Computed values

Formula	Symmetry	Functional	Result
trigonal NaTlMn₂I₈	P3̄	r2SCAN+U+rVV10	energy above hull 173 meV/atom; states at Fermi level 0.44 per eV per atom; unenhanced Sommerfeld coefficient 12.5 mJ/(mol K²); density 4.76 g/cm³; formation energy with spin-orbit coupling -0.609 eV/atom
tetragonal Ni₅InAs	P4/mmm	r²SCAN	energy above hull 2 meV/atom; cohesive energy 4.25 eV/atom; states at Fermi level 0.18 per eV per atom; unenhanced Sommerfeld coefficient 2.94 mJ/(mol K²); density 8.96 g/cm³